Computed values

When antisite nitrogen on the oxygen sublattice in BaSi6ON8 (Imm2, orthorhombic) is calculated with r²SCAN with HSE06 band edges, the zero phonon line (electron capture at charge 0) is 4.02 eV, the relaxation energy (electron capture at charge 0) is 0.93 eV, the mean phonon energy (electron capture at charge 0) is 99 meV, the lower bound on the Huang Rhys factor (electron capture at charge 0) is 9.3 and the emission peak if radiative (electron capture at charge 0) is 3.09 eV. When a tin dopant on a bismuth site in LaBi3Se6 (P21/m, monoclinic) (at (0.6, 0.25, 0.15) on a 2e lattice site) is calculated with r²SCAN+rVV10 with HSE06 band edges, the zero phonon line (electron capture at charge 0) is 0.94 eV, the relaxation energy (electron capture at charge 0) is 0.24 eV, the mean phonon energy (electron capture at charge 0) is 18 meV, the lower bound on the Huang Rhys factor (electron capture at charge 0) is 13.8, the classical barrier to nonradiative capture (electron capture at charge 0) is 0.49 eV and the emission peak if radiative (electron capture at charge 0) is 0.69 eV. When a vacancy on the oxygen sublattice in lanthanum oxyorthosilicate (C2/c, monoclinic) (at (0, 0.25, 0.25) on a 4e lattice site) is calculated with r²SCAN with HSE06 band edges (remark: further charges may be stable), the zero phonon line (hole capture at charge +1) is 3.60 eV, the relaxation energy (hole capture at charge +1) is 1.12 eV, the mean phonon energy (hole capture at charge +1) is 46 meV, the lower bound on the Huang Rhys factor (hole capture at charge +1) is 24.4, the classical barrier to nonradiative capture (hole capture at charge +1) is 1.37 eV and the emission peak if radiative (hole capture at charge +1) is 2.48 eV. When a vacancy on the oxygen sublattice in BaPdTeO6 (P312, trigonal) is calculated with r²SCAN with HSE06 band edges, the zero phonon line (hole capture at charge 0) is 1.68 eV.